DFT results

formula & space group & system & expt. & functional & remark & result \\
\hline
TaNbFe4 & F-43m & - & - & r²SCAN & - & average Bader volume of Ta 15.6 Å3; average Bader volume of Nb 14.7 Å3; average Bader volume of Fe 12.7 Å3 \\
MoSi2-type HfPd2 & - & - & - & r²SCAN & - & Im ε_inter at ħω = 0.5 eV 27; Im ε_inter at ħω = 0.75 eV 29; Im ε_inter at ħω = 1 eV 26; Im ε_inter at ħω = 1.25 eV 13; Im ε_inter at ħω = 1.5 eV 8.7; Im ε_inter at ħω = 2 eV 8.8 \\
MnNi3Ga2 & P4/mmm, No. 123 & - & - & r²SCAN & - & ρλ product along the least favorable axis 32.4 ×10⁻¹⁶ Ω m² \\
BaHgSe2 & Pmc21 & Ba on Hg's site, site 2b at 0.5 0.14 0.51 & - & r²SCAN+rVV10 with HSE06 band edges & - & ZPL (e⁻ capture at q = +1) 1.22 eV; Franck–Condon relaxation energy on electron trapping by the +1 charge state 0.58 eV; ⟨ħω⟩ (e⁻ capture, initial q = +1) 16 meV; HR factor S, lower limit (e⁻ capture, charge state +1) 37.1; classical energy barrier to non-radiative electron capture by the defect in charge state +1 0.17 eV; Eem (radiative e⁻ capture, initial charge +1) 0.63 eV \\
Ru2AlGe & P4/mmm, No. 123 & - & - & r²SCAN & - & magnitude of CQ(Al) 2.30 MHz; frequency of the uppermost Al NQR line 0.691 MHz; Ge-site Vzz -1.42 ×10²¹ V/m²; electric field gradient asymmetry η at the germanium nucleus 0.00; magnitude of CQ(Ge) 6.75 MHz; frequency of the uppermost Ge NQR line 1.13 MHz \\
MnTi2O5 & Cmcm, No. 63 & - & - & r²SCAN+U & - & average on-site IFC (Mn) 162 N/m; average on-site IFC (Ti) 352 N/m; average on-site IFC (O) 207 N/m \\
WMo3S8 & P-6m2, No. 187 & electrons as charge carriers & - & r²SCAN + spin-orbit coupling & The undoped crystal's own electrons and holes change the coefficient by 10 μV/K or more up to 10¹⁸ per cm³ at 900 K, and the second set's often at heavier doping and lower temperature too. Those values hang on the gap, and on giving electrons and holes the same relaxation time. r2SCAN usually makes a gap too narrow & Seebeck coefficient (1e+18 cm⁻³ doping, 600 K) -718 uV/K; Seebeck coefficient (1e+19 cm⁻³ doping, 600 K) -520 uV/K; Seebeck coefficient (1e+20 cm⁻³ doping, 600 K) -323 uV/K; Seebeck coefficient (1e+21 cm⁻³ doping, 600 K) -138 uV/K \\
RbCu2Br2Cl & Cmcm & - & - & r²SCAN+rVV10 & - & density-of-states mass of conduction electrons 0.36 m₀; effective conduction band density of states (300 K) 5.4e+18 cm^-3; energy difference between the first and second conduction bands 1.40 eV; valence-band hole effective mass 13 m₀; mdh* 8.8 m₀; effective density of states for holes at T = 300 K 6.5e+20 cm^-3 \\
La3CO2 & Immm, No. 71 & - & - & r²SCAN & - & real permittivity ε′ at 633 nm 0.96; imaginary relative permittivity (2nk) at 633 nm 4.5 \\
SrCu3Ga & Imma & - & - & r²SCAN & - & magnitude of CQ(Ga) 26.0 MHz; frequency of the uppermost Ga NQR line 13.6 MHz \\
ScRh2Sn2 & Pmmn & - & - & r²SCAN & - & scandium 3d density of states at the Fermi energy per eV per scandium atom 0.32; rhodium 4d density of states at the Fermi energy per eV per rhodium atom 0.25; tin 5s density of states at the Fermi energy per eV per tin atom 0.046; tin 5p density of states at the Fermi energy per eV per tin atom 0.25 \\
Al in contact with InGaAs2(110) & - & - & - & r²SCAN with HSE06 band edges & this method failed a lab check: a barrier's change between two contacts on one III–V crystal; this method failed a lab check: a barrier's change between two nitrides or other such compounds on Si or Ge & electron Schottky barrier -0.0682 eV; hole Schottky barrier 0.587 eV \\
La2IrCu3 & Fmmm & - & - & r²SCAN & - & unscreened plasma energy of the conduction electrons 3.51 eV; lowest bare plasma energy over all polarisations 2.98 eV; position of the lowest plasmon resonance 11.49 eV; −ε1/ε2 at 633 nm 0.02; solar absorptivity of the opaque material 43 %; visible light transmission (VLT) through a 10 nm film 25 % \\
Sc8CoAg2 & C2/m, No. 12 & - & - & r²SCAN & - & Curie transition temperature 103 K; TMF 143 K; Weiss constant θ 143 K; total magnon bandwidth W_mag 141 meV \\
Cu8Ga & I4/mmm, No. 139 & - & - & r²SCAN & metallic, and in good metals electrons carry most of the heat & bulk-to-shear modulus ratio 3.00; longitudinal speed of sound 5.00 km/s; transverse speed of sound 2.40 km/s; average speed of sound 2.70 km/s; characteristic Debye temperature Θ 354 K; minimal lattice thermal conductivity (k_min) 1.1 W/(m K) \\
Ag2HgSnSe4 & Pmn21, No. 31 & under uniaxial strain of +1% in the [010] direction & - & r²SCAN & - & distance from Ag to its farthest first-shell neighbor 2.685 Å; mean ε_trans -0.371 % \\
A15 V3Ga & Pm-3n & - & - & r²SCAN & - & vanadium 3d density of states at the Fermi energy per eV per vanadium atom 0.97; gallium 4s density of states at the Fermi energy per eV per gallium atom 0.018; gallium 4p density of states at the Fermi energy per eV per gallium atom 0.24 \\
La5Sn4 & C2/m, No. 12 & - & - & r²SCAN & - & formation enthalpy -0.9 eV per atom \\
β-Al1.25In0.5Ga0.25O3–β-Al0.25Ga1.75O3 heterointerface grown on β-Al0.25Ga1.75O3(010) & - & - & - & a dielectric-dependent hybrid + spin-orbit coupling & - & CBO (β-Al0.25Ga1.75O3 relative to β-Al1.25In0.5Ga0.25O3) -0.150 eV; calculated bandgap of β-Al1.25In0.5Ga0.25O3 5.615 eV; calculated bandgap of β-Al0.25Ga1.75O3 5.310 eV \\
CaZnGe & P63/mmc, No. 194 & - & - & HSE06 + spin-orbit coupling & - & undoped electrical conductivity over relaxation time along the a axis at 300 K 14 ×10¹⁸ per Ω m s; undoped electrical conductivity over relaxation time along the a axis at 600 K 20 ×10¹⁸ per Ω m s; undoped electrical conductivity over relaxation time along the a axis at 900 K 29 ×10¹⁸ per Ω m s; σc/τ (undoped, 300 K) 9.1 ×10¹⁸ per Ω m s; σc/τ (undoped, 600 K) 12 ×10¹⁸ per Ω m s; σc/τ (undoped, 900 K) 16 ×10¹⁸ per Ω m s \\
LuTiTaO6 & P-31c & - & - & r²SCAN & - & electron band mass 1.73 m₀ \\
LaRhAl2 & Cmcm, No. 63 & - & - & r²SCAN & - & Im ε_inter at ħω = 3 eV 13; Im ε_inter at ħω = 5 eV 7.1 \\
NaFeO2 & Pna21 & - & formation enthalpy -698.3 kJ/mol (orthorhombic, 298 K) & PBE+D3 & - & formation enthalpy -1.5 eV per atom \\
ZnInGaO4 & R3m, No. 160 & Ir_In, growth conditions giving the lowest defect formation energy & - & r²SCAN with HSE06 band edges & - & defect formation enthalpy with the Fermi energy at midgap 0.27 eV \\
As2Se2S & R-3m, No. 166 & - & - & r²SCAN+rVV10 & without LO-TO splitting & highest Γ-point phonon frequency 267 cm⁻¹ \\
ZnSbF5 & Cc, No. 9 & - & - & r²SCAN & - & number of electrons in occupied 2p states per F atom 5.7; F 2p-band center vs. VBM (occupied states) -3.57 eV \\
NdAgSn & P63mc, No. 186 & Mössbauer hyperfine parameters of 119Sn & - & r²SCAN & - & δIS (Sn, rel. to CaSnO3 or SnO2) 1.78 mm/s; QS(Sn) -0.49 mm/s; Sn-site Vzz 5.90 ×10²¹ V/m²; electric field gradient asymmetry η at the tin nucleus 0.00 \\
ZrMnFe & Pm, No. 6 & - & - & r²SCAN & - & Mn–Fe nearest-neighbor distance 2.45 Å; shortest Mn–Mn distance 2.46 Å; shortest Fe–Fe distance 2.51 Å; Zr–Fe nearest-neighbor distance 2.89 Å \\
alpha-HfMo2O8 & - & - & - & r²SCAN+rVV10 & - & average Bader charge of Hf 2.82 e; average Bader charge of Mo 2.78 e; average Bader charge of O -1.05 e \\
C20H18N8NiS4 & P-1, No. 2 & - & - & r²SCAN+rVV10 & - & volume 11 Å^3/atom \\
BaZn2GeSi & I4mm & - & - & r²SCAN & - & Im ε_inter at ħω = 0.5 eV 14; Im ε_inter at ħω = 0.75 eV 12; Im ε_inter at ħω = 1 eV 11; Im ε_inter at ħω = 1.25 eV 15; Im ε_inter at ħω = 1.5 eV 21; Im ε_inter at ħω = 2 eV 22 \\
Na & Im-3m, No. 229 & - & Poisson's ratio 0.34 (bcc, 298 K, annealed), C11 7.3 GPa (cubic, single crystal, 298 K, adiabatic), C44 4.19 GPa (cubic, single crystal, 299 K) & r²SCAN & - & polycrystalline Poisson's ratio ν 0.318; elastic modulus C11 9.4 GPa; elastic modulus C33 9.4 GPa; elastic modulus C44 6.5 GPa \\